First-principles data

With r2SCAN+rVV10, we obtain for the (10-10) face of Zn35SnTe36 (P3m1) a surface energy σ of 0.3 J/m2.
With r2SCAN+rVV10, we obtain for the (11-20) surface of CaCoOS (P63mc) a surface energy σ of 1.1 J/m2.
With r2SCAN+rVV10, we obtain for the (30-31) face of Ni3Sn-type Ti3In a surface energy σ of 2.0 J/m2.
Calculations on the (010) face of Ti6TaIn5 (Cmmm) (t_film = 19.7 Å) with DFT (PBEsol) yield a surface energy σ of 1.4 J/m2.
Calculations on the (301) face of Ba4As2Te (I-42d) with r2SCAN meta-GGA yield a surface energy σ of 0.6 J/m2.
With r2SCAN meta-GGA, we obtain for the (110) face of Zr2Co (I4/mcm) (top layer a half-occupied layer of Zr, then Zr) a surface energy σ of 1.9 J/m2.
Calculations on the (0001) face of CaZn2Sb2 (P-3m1) with r2SCAN+rVV10 yield a surface energy σ of 0.5 J/m2.
With r2SCAN+SOC, we obtain for the (100) face of ZrPd2Cu (Pmmn) (t_film = 4.6 Å) (remark: doubtful: it includes the strain energy of another functional's geometry) a surface energy σ of 1.6 J/m2.
With r2SCAN meta-GGA, we obtain for the (10-10) face of Hf3IrCu2Al3 (P-62m) (top layer Hf, then Cu) a surface energy σ of 2.3 J/m2.
With r2SCAN meta-GGA, we obtain for the (10-11) surface of ε-NbN (P63/mmc) a surface energy σ of 1.5 J/m2.
With r2SCAN meta-GGA, we obtain for the (110) face of Ti3PdO (I4/mcm) a surface energy σ of 2.0 J/m2.
Calculations on the (001) face of SiBr2Cl2 (P21/c) with r2SCAN+rVV10 yield a surface energy σ of 0.1 J/m2.
With DFT (PBEsol), we obtain for the (01-15) face of Pt14CuGe (R3m) a surface energy σ of 1.9 J/m2.
With r2SCAN+rVV10, we obtain for the (111) face of ZrF4·3H2O (P-1) a surface energy σ of 0.4 J/m2.
Calculations on the (010) face of Tl2Cu2ZrTe4 (C222) with r2SCAN meta-GGA yield a surface energy σ of 0.2 J/m2.
With r2SCAN meta-GGA, we obtain for the (001) face of Er2MgGa2 (P4/mbm) a surface energy σ of 1.5 J/m2.